First-principles data

| Crystal | Space group | Functional | Result |
|---|---|---|---|
| Cs2Ca2BiSb | P4/nmm | r²SCAN+rVV10 | unit cell volume 521.9 Å³; number of atoms in the cell 12; volume per atom 43.49 Å³ |
| dhcp Pd | P63/mmc | PET-OMAD-S (machine-learned potential) | unit cell volume (4 atoms) 58.28 Å³; volume per atom 14.57 Å³ |
| NaAgGeS3 | P21 | DFT (PBE) | unit cell volume (12 atoms) 293.8 Å³ |
| Ti-Pt compound TiPt₃ | Pmmn | DFT (r2SCAN) | unit cell volume 121.2 Å³; number of atoms in the cell 8 |
| β-erbium dihydride | Fm3̄m | LDA+U | unit cell volume (12 atoms) 134.2 Å³ |
| cesium copper selenide (CsCu₅Se₃) | Pmma | DFT (r2SCAN) | unit cell volume (Z = 2) 370.8 Å³ |
| ordered SiSe₀.₇₅S₀.₂₅ | C2 | r²SCAN+rVV10 | unit cell volume 411.9 Å³; number of atoms in the cell 16 |
| indium carbide (InC) | Fm3̄m | DFT (LDA) | conventional cell volume 106.2 Å³; number of formula units Z 4 |